Calculated properties

According to LDA, antiperovskite TlTi<sub>3</sub>N has a magnetic moment of 0.00 μB/formula unit.
At the PBEsol level, SnCoNa<sub>2</sub>O<sub>4</sub> [P2/m, monoclinic] (remark: another spin order may be lower) shows a net magnetic moment of 3.00 μB/formula unit.
According to r2SCAN, Hf4Ta2TlPbB8 [Imm2] has a net magnetisation of 0.00 μB per formula unit.
According to r2SCAN, Ta<sub>2</sub>AgLaO<sub>7</sub> [P4<sub>1</sub>22, tetragonal] has a net moment of 0.00 μB/formula unit.